Within r2SCAN+U, CrCaF5 (P21/c, #14) is found to have a mean net atomic charge of Ca from Bader analysis of 1.71 e, a mean net atomic charge of Cr from Bader analysis of 2.08 e and a mean net atomic charge of F from Bader analysis of -0.76 e.
Within r2SCAN+rVV10, Ag3Te2S (Cmcm, #63) is found to have a real part of the dielectric constant at a wavelength of 633 nm of 6.1 and an imaginary part of the dielectric function at 633 nm of 5.3.
Al3Ni12Ti (P4/mmm, #123) was studied in r2SCAN + spin-orbit coupling, where its magnetization due to electron spin equals 0.17 T.
Within r2SCAN, against HSE06's band edges, Ru on Cu's site in Cu6Zn3Sn3Se4S8 (Cm) is found to have a donor transition level below the conduction band minimum of 0.32 eV, a deepest defect transition level, from the nearer of the VBM and CBM of 0.32 eV, a photon energy ħω_max at the maximum of the defect emission band of 0.51 eV and a classical carrier capture barrier ΔE_b of 0.75 eV.
C7H7ClCuNO (P21/c, #14) was studied in r2SCAN+rVV10, where its energy above hull (E_hull) equals 236 meV per atom, its cohesive energy (E_coh) equals 4.83 eV atom⁻¹ and its theoretical density equals 1.96 g/cm^3.
Within r2SCAN meta-GGA, the (101) surface of Eu2Ge (Pnma) (ending in Ge over Eu) is found to have a surface energy γ of 0.81 J/m^2.
Within r2SCAN meta-GGA, NiBiON (P4/nmm, #129) is found to have a density of states at the Fermi energy including spin-orbit interaction of 0.22 per eV per atom.
Within DFT (PBEsol), Ca6Ta7N14 (R-3) is found to have an enthalpy of formation of -1.37 eV atom⁻¹.
Within r2SCAN+rVV10, C4H6ON2S2 (P-1, #2) is found to have a hole effective mass at 16° from the b axis of 1.8 m₀, a hole effective mass m_h* at 18° from the (100) normal of 4.3 m₀ and a valence-band hole effective mass at an angle of 4° to the reciprocal axis c* of 15 m₀.
Within PET-OMat-S (machine-learned potential), Cd4MgHgSe4Te2 (Pmm2) is found to have an atomic volume of 31.7 Å^3/atom.
Al2Th (P6/mmm, #191) was studied in r2SCAN meta-GGA, where its mean net atomic charge of Th from Bader analysis equals 1.39 e and its mean net atomic charge of Al from Bader analysis equals -0.70 e.
Within r2SCAN meta-GGA, Ru2CaAsP (I4mm, #107) is found to have a G-modulus of 69.3 GPa, an E of 170 GPa, a transverse contraction ratio of 0.23, a theoretical density of 6.75 g/cm^3, an inverse volume compressibility of 90.7 GPa and an elastic anisotropy index Aᵁ of 1.2.